Crystal; Space group; Case; Functional; Result
Ac2Fe3CoSi4; P-4m2; 57Fe nuclear gamma resonance (NGR) spectrum; r²SCAN; site-averaged ⁵⁷Fe isomer shift δ_IS referenced to bcc iron 0.18 mm/s
AgCu6VMo5O24; P1; -; r²SCAN+U; "calculated Kane energy at the minimum direct band gap 0.02 eV; calculated blueshift of the optical absorption onset from the electronic band gap 0.01 eV; birefringence (λ = 589 nm) 0.103; real refractive index (589 nm) 2.43"